First-principles data

crystal & space group & theory & average Bader volume per Sc atom [Å^3] & average Bader volume per W atom [Å^3] & average Bader volume per Tc atom [Å^3] & average Bader volume per Os atom [Å^3] \\
\hline
OsTcWSc & F$\bar{4}$3m & r2SCAN meta-GGA & 8.9 & 15.4 & 17.2 & 20.7 \\